Simulation summary

MoMn3Pd12 [P4/mmm, #123] / r²SCAN / heat of formation -0.29 eV/atom
TiCr2TaC2 [P6_3/mmc, #194] / r²SCAN (remark: doubtful: it includes the strain energy of another functional's geometry) / heat of formation -0.22 eV/atom
Ba2TaO4 [I4/mmm] / r²SCAN / heat of formation -3.05 eV/atom
AgAuIn4 [P-6m2, #187], 3 + 3 superlattice / GGA-PBEsol / heat of formation -0.05 eV/atom
Cs2TeCl4I2 [I4/m] / GGA-PBEsol / heat of formation -1.27 eV/atom
Li3Ba2AgTe4 [Pmc21] / r²SCAN / heat of formation -1.40 eV/atom
TiCu2Ni2 [I4/mmm] / MACE-MPA-0 (machine-learned potential) / heat of formation -0.04 eV/atom
ZrTi5Ga2N2 [Amm2, #38] / GGA-PBEsol / heat of formation -1.16 eV/atom